DFT results

Crystal, Symmetry, Functional, Theoretical density [g/cm^3]
Ca2YAg, "P4mm, No. 99", DFT-r2SCAN, 3.54